DFT results

Stillinger-Weber (force field) predicts that Hg₃CdS₄ [P4̄3m, cubic] has a unit cell volume of 200.5 Å³ and a number of atoms in the cell of 8.